DFT results

Within HISS, Sn2Pb9Si (P3m1) is found to have a conventional cell volume (Z = 1) of 452.2 Å³.